crystal & space group & method & result \\
\hline
orthorhombic YMoN2 & Pnma, No. 62 & r2SCAN & volume of the conventional unit cell 191.8 Å³; number of formula units Z 4; volume per atom 11.99 Å³ \\
orthorhombic TaVC2 & Pmmn, No. 59 & MACE-MPA-0 (machine-learned potential) & unit cell volume 81.46 Å³; number of atoms in the cell 8 \\
ErPt2 Laves phase & - & r²SCAN+rVV10 & cell volume V (Z = 8) 433.7 Å³ \\
monoclinic Ba4Bi2S & C2/m, No. 12 & r²SCAN+rVV10 & unit-cell volume (14 atoms) 564.8 Å³ \\
hexagonal FeIn2GaAlO6N & P63mc, No. 186 & r²SCAN+U & unit cell volume (Z = 2) 271.7 Å³ \\
tetragonal Pt2ZnAl & P4/mmm, No. 123 & r²SCAN+rVV10 & cell volume (Z = 1) 56.44 Å³ \\
defect chalcopyrite CdIn2Te4 & - & r2SCAN & volume of the unit cell 508.8 Å³; number of atoms in the cell 14 \\
BeCdHgS3 & Cm & PBEsol & unit cell volume 248.7 Å³; number of atoms in the cell 12; volume per atom 20.72 Å³ \\
Ca6Sc2O9 & P-3m1 & r2SCAN & unit-cell volume (17 atoms) 219.8 Å³; volume per atom 12.93 Å³ \\
tetragonal TaVFe & P4/nbm, No. 125 & r2SCAN & conventional cell volume 338.4 Å³; number of formula units Z 8 \\
orthorhombic Al2W3O12 & Pbcn, No. 60 & PBE+U & unit cell volume 1093 Å³; number of atoms in the cell 68; volume per atom 16.08 Å³ \\
MgCdSeTe & Pmm2 & r2SCAN & conventional cell volume 123.1 Å³; number of formula units Z 1 \\